Computed values

Compound & Space group & Theory & c$_V$(298 K) [J g⁻¹ K⁻¹] \\
\hline
Mg2CdTe3 & Cc & r²SCAN+rVV10 & 0.262 \\
Zn(H2PO4)2·2H2O & P21/c & r²SCAN+rVV10 & 0.869 \\
GaCrO$_3$ & C2/c & r²SCAN+U & 0.523 \\
K$_2$CoS$_2$ & Ibam & r²SCAN+rVV10 & 0.582 \\
K5La4Si4O16F & I-4 & r2SCAN & 0.499 \\
Cs$_2$Te & Pnma & r²SCAN+rVV10 & 0.189 \\
Y$_3$Bi$_5$O$_{12}$ & I-43m & r2SCAN & 0.274 \\
quartz-type BAsO4 & P3121 & r2SCAN & 0.590 \\
Zn$_3$Se$_2$S & Cc & r2SCAN & 0.362 \\
BaGdCl5 & C2/c & r²SCAN+rVV10 & 0.352 \\
Tl$_3$Co(NO$_2$)$_6$ & Fm-3 & r²SCAN+U & 0.393 \\
NaCrF$_6$ & Pnma & r²SCAN+U & 0.853 \\
GaAlVF6 & P312 & r²SCAN+U & 0.705 \\
Mg$_2$CdZn$_2$Se$_5$ & Imm2 & r²SCAN+rVV10 & 0.341 \\
RbAgO & I4/mmm & r2SCAN & 0.323 \\
alpha-MnTe & P63/mmc & r²SCAN+rVV10 & 0.266 \\
MgCdS2 & I41/amd & r2SCAN & 0.463 \\
NaHoP$_2$O$_7$ & P2$_1$/c & r2SCAN & 0.508 \\
K$_8$SnSb$_4$ & Fd-3m & r²SCAN+rVV10 & 0.346 \\
Ni$_2$PdO$_4$ & Cmmm & r²SCAN+U & 0.462 \\
cubic perovskite CsCaF$_3$ & Pm-3m & r2SCAN & 0.496 \\
Gd$_3$MoO$_7$ & P2$_1$2$_1$2$_1$ & r²SCAN+U & 0.324 \\
Li2MnSnS4 & Pc & r2SCAN & 0.558 \\
ScNbCo$_2$Bi$_2$ & Pmn2$_1$ & r2SCAN & 0.208 \\